Task: estimate the PW91 result for rock-salt zinc oxide [Fm-3m, #225].
Answer: calculated bandgap 0.80 eV
Measurements on ZnO (phase not stated) find a band gap of 3.2 eV (probably optical gap).